DFT results

compound  symmetry  system  functional  remark  theoretical band gap [eV]  measured
TlBiSe₂  R3̄m  -  GW (G0W0@r²SCAN)  -  0.61  -
BaAu₄In₂  I4/mmm  -  HSE  -  0.00  -
La₆Sb₂Te₃S  C2/m  -  HSE  -  0.00  -
Pd₆Au₃Al  P2₁/m  -  HSE  -  0.00  -
NaCdBr₃  R3̄  -  HSE  -  4.20  -
Sr₂IrBiO₆  P1̄  -  LDA  not the ground state  0.00  -
CaNi₂(PO₄)₂  C2/c  -  HSE  -  4.52  -
PdSbF₆  Fm3̄m  -  HSE  -  0.08  -
Ta₇Ge  I4/mmm  -  GGA-PBEsol  -  0.00  -
PbCO₃  Pmmn  -  revPBE0  -  5.65  PbCO3 (Pnma): band gap 4.4 eV
ScNiF₆  R3̄  -  HSE  -  3.50  -
Co₄RhNi  P6̄m2  -  HSEsol  -  0.00  -
MgYPt₄  F4̄3m  same cell size and shape as MgYNi₄  GGA-PBEsol  -  0.00  -
RbGd(SO4)2·H2O  P21/c  -  HSE  -  7.40  -
wurtzite AlN  P63mc  -  HSE  -  5.62  band gap 6.2 eV (2H, 300 K)
HfNbMo2N4  P-3m1  P-3m1 order with 0% unlike pairs  OFR2  -  0.00  -